crystal  space group  case  functional  result
Cr2Co3Ir3  Fmmm  +1.5% uniaxial strain along [100]  PBEsol+DMFT  Sommerfeld coefficient γ 45.480 mJ/(mol K²)
monoclinic FeCr2S4 (iron chromium sulfide)  C2/m, No. 12  (010) face, slab thickness = 4.7 Å  PBEsol+DMFT  Sommerfeld coefficient γ 51.303 mJ/(mol K²)
tetragonal Na2Au  I4/mcm, No. 140  -  r²SCAN, harmonic  r2SCAN phonon entropy Sph(298 K) 128.7 J/(mol K); largest vibrational wavenumber at the Brillouin-zone centre (r2SCAN, LO shift omitted) 179 1/cm; phonon ω_min (r2SCAN, negative if imaginary, else 0) 0 1/cm; frequency of the lowest-lying optic mode at the Brillouin-zone centre (r²SCAN, imaginary taken as negative) 69 1/cm; phonon DOS centroid (r2SCAN) 116 1/cm; ZPVE (r²SCAN) 21.5 meV per atom
triclinic Mo6O11  P-1, No. 2  -  r²SCAN+U  E_above_hull 43 meV per atom; density of states at the Fermi energy 0.07 per eV per atom; bare electronic specific heat coefficient γ 2.7 mJ/(mol K²); density ρ 6.22 g/cc